First-principles data

Calculations on cadmium silicon phosphide in I-42d with PET-OMat-S (machine-learned potential) yield a unit-cell volume (Z = 4) of 346.7 Å³. With r²SCAN, we obtain for Cu$_6$Zn in R-3 a unit-cell volume (hexagonal axes, 21 atoms) of 246.8 Å³. With r²SCAN, we obtain for SrPb$_2$Cd$_2$S$_3$F$_4$ in C2 a unit-cell volume (24 atoms) of 501.8 Å³ and a volume per atom of 20.91 Å³. Calculations on Fe$_6$ZnGe in P4/mmm with r²SCAN yield a unit-cell volume of 96.13 Å³ and a number of atoms in the cell of 8. With GGA-PBEsol, we obtain for SrGaAlS4 in P4/nbm a unit-cell volume (Z = 2) of 320.6 Å³. Calculations on MgTi2O4 in Fd-3m with r²SCAN yield a unit-cell volume (56 atoms) of 606.0 Å³. With HSE06+D3, we obtain for BiSbTe$_3$ in C2/m a unit-cell volume of 673.4 Å³, a number of formula units Z of 4 and a volume per atom of 33.67 Å³. With MACE-MPA-0 (machine-learned potential), we obtain for SiGeO4 in Cmmm a unit-cell volume of 106.4 Å³ and a number of formula units Z of 2.